Sc6Al2ON (space group Fm-3m) | DFT-r2SCAN (remark: metallic, and in good metals electrons carry most of the heat) | electronic thermal conductivity by Wiedemann Franz at 300 K 27 W/(m K) | bulk over shear modulus 1.30 | longitudinal sound speed 8.08 km/s | transverse sound speed 4.98 km/s | mean sound speed 5.49 km/s | Debye temperature 638 K | minimum lattice thermal conductivity 1.5 W/(m K)